DFT-r2SCAN run on trigonal YZr₂N₃ in P3̄m1 finished: daylight transmittance of a 10 nm film = 80 %, bandwidth of hyperbolic dispersion = 0.00 eV, average imaginary part of the interband relative permittivity (800–2500 nm) = 17
DFT-r2SCAN run on CuAgZn in P4/nmm finished: daylight transmittance of a 10 nm film = 54 %, bandwidth of hyperbolic dispersion = 0.00 eV, average imaginary part of the interband relative permittivity (800–2500 nm) = 20
DFT-r2SCAN run on KBaHg6 in P-6m2 finished: daylight transmittance of a 10 nm film = 63 %, bandwidth of hyperbolic dispersion = 0.00 eV, average imaginary part of the interband relative permittivity (800–2500 nm) = 27
DFT-r2SCAN run on orthorhombic Ba₃O₂F in Immm finished: daylight transmittance of a 10 nm film = 97 %, bandwidth of hyperbolic dispersion = 0.00 eV, average imaginary part of the interband relative permittivity (800–2500 nm) = 0.70
DFT-r2SCAN run on Sc5TeSe4 in Immm finished: daylight transmittance of a 10 nm film = 80 %, bandwidth of hyperbolic dispersion = 0.00 eV, average imaginary part of the interband relative permittivity (800–2500 nm) = 8.3
DFT-r2SCAN run on tetragonal CrHfN₂ in I4₁/amd finished: daylight transmittance of a 10 nm film = 69 %, bandwidth of hyperbolic dispersion = 0.00 eV, average imaginary part of the interband relative permittivity (800–2500 nm) = 11